First-principles data

With r²SCAN, we obtain for LiLaPtAs2 (space group P4/nmm) a ρ of 7.98 g/cm3, an energy of cohesion of 4.47 eV atom⁻¹ and an electronic DOS g(EF) of 0.26 per eV per atom. With r²SCAN, we obtain for CuSi2Sr2Zn (space group P-6m2) a ρ of 4.29 g/cm3, an energy relative to the most stable decomposition products of 6 meV atom⁻¹ and an electronic DOS g(EF) of 0.23 per eV per atom. With r²SCAN, we obtain for BeMgO4Si (space group I-4) a ρ of 2.85 g/cm3, an energy relative to the most stable decomposition products of 103 meV atom⁻¹ and an energy of cohesion of 6.02 eV atom⁻¹. With r²SCAN, we obtain for BePt2 (space group Cmcm) a ρ of 17.26 g/cm3, an energy of cohesion of 5.57 eV atom⁻¹ and an electronic DOS g(EF) of 0.384 per eV per atom. With r2SCAN+U, we obtain for Mn3O12Ti5 (space group P1) a ρ of 4.58 g/cm3 and an energy relative to the most stable decomposition products of 31 meV atom⁻¹. Calculations on AuLaN (space group C2/m) with r2SCAN+rVV10 yield a ρ of 9.55 g/cm3, an energy relative to the most stable decomposition products of 123 meV atom⁻¹ and an energy of cohesion of 5.23 eV atom⁻¹. With r2SCAN+U, we obtain for Co3LiO4 (space group Cmmm) a ρ of 5.54 g/cm3 and an energy relative to the most stable decomposition products of 74 meV atom⁻¹. Calculations on OS7Ti4 (space group P21/m) with r²SCAN yield a ρ of 3.05 g/cm3, an energy relative to the most stable decomposition products of 31 meV atom⁻¹ and an energy of cohesion of 5.22 eV atom⁻¹.